{"compound": "Y2Pt4In3Ge", "space_group": "P-4m2", "method": "r2SCAN", "mean Bader basin volume (Y) [Å³]": 16.6, "mean Bader basin volume (Pt) [Å³]": 25.0, "mean Bader basin volume (In) [Å³]": 18.7, "mean Bader basin volume (Ge) [Å³]": 18.1}
{"compound": "Ta2NbMo3", "space_group": "P4/mmm", "method": "r2SCAN", "mean Bader basin volume (Ta) [Å³]": 15.6, "mean Bader basin volume (Nb) [Å³]": 15.0, "mean Bader basin volume (Mo) [Å³]": 17.9}